Computed values

K2MgInCl6 [R-3m] / r2SCAN+rVV10 / volume: 29.4 Å³ per atom